Computed values

At the DFT (r2SCAN) level, orthorhombic C₂FeRuY₂ (space group Pmmm, no. 47) shows a volume of the unit cell (6 atoms) of 97.20 Å³.

At the DFT (r2SCAN) level, monoclinic Hf₂NSc (space group C2/m, no. 12) shows a volume of the unit cell of 2445 Å³ and a number of atoms in the cell of 144.

At the DFT (r2SCAN) level, rhombohedral InMo₂Se₄ (space group R3̄m, no. 166) shows a conventional cell volume (hexagonal axes) of 469.6 Å³ and a number of atoms in the cell of 21.

According to DFT-PBEsol, monoclinic GaO₃Y (space group C2/m, no. 12) has a unit cell volume (Z = 4) of 247.9 Å³ and a volume per atom of 12.40 Å³.